Task: estimate the PBEsol result for CaRhAl4Si2 (P4/mmm).
Answer: unit cell volume 141.0 Å³, number of formula units Z 1 and volume per atom 17.62 Å³

Q: What does LDA give for In2GaP3 (#156)?
A: The unit cell volume is 276.7 Å³, the number of atoms in the cell is 12 and the volume per atom is 23.06 Å³.

Q: What does PBEsol give for Na2H2OTe (#6)?
A: The unit cell volume is 106.0 Å³ and the number of formula units Z is 1.

Task: estimate the r2SCAN+rVV10 result for Cu2ZnSiTeS3 (#8).
Answer: unit cell volume 313.3 Å³ and number of atoms in the cell 16

Q: What does PBEsol give for CsLiHgF6 (#149)?
A: The unit cell volume (9 atoms) is 166.6 Å³.

Q: What does PBE give for FeGe2 (#140)?
A: The unit cell volume (Z = 4) is 172.9 Å³.

Task: estimate the PBEsol result for In2Ga3P5 (#44).
Answer: unit cell volume 441.7 Å³, number of formula units Z 2 and volume per atom 22.09 Å³

Task: estimate the PET-OMAD-S (machine-learned potential) result for ZrTiTa2N4 (#25).
Answer: unit cell volume 83.82 Å³ and number of atoms in the cell 8

Q: What does PBEsol give for YGeTaO6 (#149)?
A: The unit cell volume is 108.8 Å³, the number of formula units Z is 1 and the volume per atom is 12.09 Å³.

Task: estimate the PBEsol result for KNa2Au3SbP (#160).
Answer: unit cell volume (hexagonal axes, Z = 3) 583.1 Å³

Task: estimate the PET-MAD-S 1.6 (machine-learned potential) result for CuInSe2 (#156).
Answer: unit cell volume (4 atoms) 98.15 Å³

Q: What does HSE12 give for Cd2Mg2SSe3 (#156)?
A: The unit cell volume (8 atoms) is 213.2 Å³ and the volume per atom is 26.64 Å³.

Q: What does MACE-MPA-0 (machine-learned potential) give for Cs2IBr (#123)?
A: The unit cell volume (4 atoms) is 186.5 Å³.

Q: What does r2SCAN give for Sr4ThN4 (#12)?
A: The unit cell volume is 385.2 Å³ and the number of atoms in the cell is 18.

Q: What does r2SCAN give for Ti2Sb (#194)?
A: The unit cell volume is 108.9 Å³, the number of formula units Z is 2 and the volume per atom is 18.15 Å³.

Task: estimate the r2SCAN+U result for NiIn2SnO6 (#146).
Answer: unit cell volume (hexagonal axes) 356.7 Å³ and number of formula units Z 3

Task: estimate the PBE result for V3PtB4 (#47).
Answer: unit cell volume (8 atoms) 76.16 Å³ and volume per atom 9.520 Å³

Q: What does r2SCAN give for Li4SrO (#129)?
A: The unit cell volume (12 atoms) is 234.7 Å³.

Q: What does PBEsol give for HfTa2Fe3 (#123)?
A: The unit cell volume (Z = 1) is 85.06 Å³.

Q: What does B3LYP give for beta-PbO2 (P42/mnm)?
A: The unit cell volume (Z = 2) is 86.52 Å³.

Task: estimate the r2SCAN result for CeMgIrIn3 (#63).
Answer: unit cell volume (24 atoms) 563.0 Å³ and volume per atom 23.46 Å³

Task: estimate the revPBE result for Re2O7 (#19) (remark: it relaxed far from the starting structure).
Answer: unit cell volume (Z = 8) 1503 Å³ and volume per atom 20.88 Å³

Task: estimate the MS2 result for antiperovskite Sc3AlC (#221).
Answer: unit cell volume (5 atoms) 91.88 Å³ and volume per atom 18.38 Å³

Task: estimate the PBEsol+D3 result for half-Heusler LiMgAs.
Answer: unit cell volume 230.6 Å³ and number of formula units Z 4